- orthorhombic In₂NpSbO₈ [#65]: r2SCAN meta-GGA sizes of spin moments (with spin-orbit coupling, Np) 1.65 μB
- Au3Ag2 [I4/mmm]: HSE06 hybrid DFT lowest optical phonon at the zone centre (negative if imaginary) 45.16 cm⁻¹